Within PBEsol, tetragonal NiAgIn$_4$ in P4/nbm (1 + 1 superlattice) is found to have a volume of 19.8 Å³ per atom.

Within HSE06, Sb on La's site in LaSbO4 in P21/c (remark: further charges may be stable) is found to have a transition level above valence band (+2/0) of 2.07 eV and a transition level below conduction band (+2/0) of 2.89 eV.

Within r2SCAN, the (0 1 1) facet of orthorhombic Ti$_2$VIr in Ama2 (terminated by half a plane of Ti, with Ti$_2$Ir beneath) is found to have a work function of 3.88 eV.

orthorhombic KPaVO$_4$ in Imma was studied in r2SCAN+U, where its hole mass (along c) equals 27 m_e, its hole mass (along a) equals 36 m_e and its hole mass (along b) equals 36 m_e.

tetragonal MgRu$_2$Ga$_2$ in P4/mbm was studied in r2SCAN, where its mean Bader charge (Mg) equals 1.61 e, its mean Bader charge (Ru) equals -0.89 e and its mean Bader charge (Ga) equals 0.09 e.

Sc6RhZn5 in Cmmm was studied in r2SCAN, where its mean Bader basin volume (Sc) equals 11.9 Å³, its mean Bader basin volume (Rh) equals 28.3 Å³ and its mean Bader basin volume (Zn) equals 23.6 Å³.

Within r2SCAN+rVV10, monoclinic Nb$_2$NiSe$_4$S$_2$ in C2/m is found to have a band centre from the Fermi level (filled shells, S 3p) of -3.54 eV.

Within r2SCAN, the (0 1 0) facet of orthorhombic CoPt$_3$Ni$_3$ in Imm2 (5.4 Å film) is found to have a work function of 5.01 eV.

Within r2SCAN, monoclinic Ba$_3$Al$_2$Ge$_2$ in C2/m is found to have a field gradient Vzz (Al) of 1.04 ×10²¹ V/m², a field gradient's asymmetry (Al) of 0.72, a quadrupole coupling size (Al) of 3.68 MHz, a highest NQR line (Al) of 1.02 MHz, a field gradient Vzz (Ge) of 11.2 ×10²¹ V/m² and a field gradient's asymmetry (Ge) of 0.50.

tetragonal CaGa in I4/mmm was studied in r2SCAN, where its reflectance (450 nm) equals 55 %, its reflectance (550 nm) equals 61 %, its reflectance (633 nm) equals 63 % and its reflectance (650 nm) equals 64 %.

Within HSE06 + SOC, AlAs0.875P0.125/Ge on Ge(110) (remark: this method failed a lab check: barrier for electrons) is found to have an electron barrier from the first layer into the second of 0.039 eV.

Within r2SCAN+rVV10, monoclinic Mg$_2$ZnTe$_3$ in Cc (at 300 K) is found to have a cubic forces at classical thermal displacements percent of harmonic of 22 and a four phonon percent of heat carrying phonons scattering of 18.

orthorhombic Cr$_3$C$_2$ (chrome carbide) in Cmcm was studied in r2SCAN, where its density equals 6.54 g/cm³, its energy above competing phases equals 27 meV/atom, its cohesive energy equals 5.12 eV/atom and its states at Fermi level equals 0.40 per eV per atom. When Cr3C2 (Pnma) is measured, the cohesive energy is 5.59 eV per atom (from measured formation heat and elemental cohesive energies). When Cr3C2 (orthorhombic, Pnma) is measured, the density is 6.68 g/cm³ (X-ray density).

triclinic C$_{26}$H$_{18}$N$_4$ in P$\bar{1}$ was studied in r2SCAN+rVV10, where its bulk modulus equals 12 GPa.

monoclinic PdPtBi in C2/m was studied in r2SCAN, where its colour CIELAB (L*) equals 83, its colour CIELAB (a*) equals 0.00, its colour CIELAB (b*) equals 7 and its colour CIELAB (C*) equals 7.

Within rev-vdW-DF2, trigonal GeWS$_2$Se$_2$ in P$\bar{3}$m1 is found to have a volume of 20.0 Å³ per atom.